Computed values

We ran MVS on barium copper fluoride (BaCuF<sub>4</sub>) (space group P4/mbm, tetragonal) (remark: another spin order may be lower) and found that its net magnetic moment is 1.00 μB per formula unit.
When Rb<sub>5</sub>Ti<sub>4</sub>O<sub>6</sub>F<sub>9</sub> (space group P-3m1, trigonal) is calculated with DFT-HSE06, the net magnetic moment is 0.00 μB per formula unit.
We ran DFT-PBE on CrOF (space group Pmn2<sub>1</sub>, orthorhombic) and found that its net magnetic moment is 0.00 μB per formula unit.
We ran r2SCAN+U on sarcopside-type Ni<sub>3</sub>(PO<sub>4</sub>)<sub>2</sub> and found that its net magnetic moment is 2.00 μB per formula unit.
When W2N3H (space group P63/mmc) is calculated with rev-vdW-DF2, the net magnetic moment is 0.00 μB per formula unit.
When LiZnPS<sub>4</sub> (space group I-4, tetragonal) is calculated with DFT-r2SCAN, the net magnetic moment is 0.00 μB per formula unit.
We ran r2SCAN+rVV10 on K<sub>4</sub>Na<sub>2</sub>TeO<sub>6</sub> (space group P2<sub>1</sub>/c, monoclinic) and found that its net magnetic moment is 0.00 μB per formula unit.
We ran DFT-r2SCAN on intermetallic Li<sub>2</sub>AuGa (space group F-43m, cubic) and found that its net magnetic moment is 0.00 μB per formula unit.